| Formula | Space group | System | Method | Remark | Result |
|---|---|---|---|---|---|
| Sc3TaCo4 | P4/mmm | - | MACE-MPA-0 (machine-learned potential) | - | G_VRH 60.31 GPa; aggregate Young's modulus Y (VRH) 157.1 GPa; C11 241.6 GPa; C12 89.49 GPa; C13 82.85 GPa; C33 202.2 GPa |
| NaBSiS4 | I-4 | - | PBEsol | - | static k value 7.4 |
| RbBiO3 | Pm-3m, no. 221 | compare: structure | RPBE against the same structure relaxed again | - | RPBE energy relative to the lower-energy structure reported for its trial 163 meV/atom |
| PtZn2Ga | P63/mmc, no. 194 | - | r2SCAN+rVV10 | - | volume 15.4 A^3/atom |
| Ti3NiPd3As4 | Pm, no. 6 | - | r²SCAN | - | elastic stiffness constant C44 54.4 GPa; elastic stiffness constant C55 55.0 GPa; elastic stiffness constant C66 75.7 GPa; elastic stiffness constant C15 1.0 GPa; elastic stiffness constant C25 -1.9 GPa; elastic stiffness constant C35 6.1 GPa |
| ThHBr2 | R3m, no. 160 | - | r2SCAN+rVV10 | - | convex hull distance ΔE_hull 67 meV/atom; cohesive energy (E_coh) 4.30 eV atom⁻¹; density 6.71 g cm⁻³; ΔEf with SOC -1.376 eV atom⁻¹ |
| K3In3RuO8 | R-3m, no. 166 | - | r²SCAN | - | μ_Ru 1.25 Bohr magnetons |
| ScHfV2P2 | I4mm | - | HSE06 | without LO-TO splitting | ω_max(Γ) 387 1/cm |
| MgPd2Pt5 | I4/mmm, no. 139 | - | r²SCAN | - | real part of the dielectric constant at a wavelength of 633 nm -19; optical dielectric constant (imaginary part, 633 nm) 29 |
| NaHg11S12 | C2 | - | HSE06 | - | calculated maximum gap around the Fermi energy 1.893 eV; calculated E_gap (HOMO-LUMO) 0.000 eV |
| CaFeCoGe2 | I-4m2, no. 119 | - | r²SCAN | - | antiferromagnetic transition temperature 465 K; TMF 838 K; asymptotic Curie temperature -1050 K; magnon bandwidth 385 meV; maximum magnon velocity 43 km/s |
| Mg(0001) [P63/mmc] deposited on K2Te(110) [Fm-3m], fit 3 | - | - | r2SCAN+rVV10 | - | shortest distance across the interface 2.88 Å; interface dipole potential step ΔV 1.39 eV |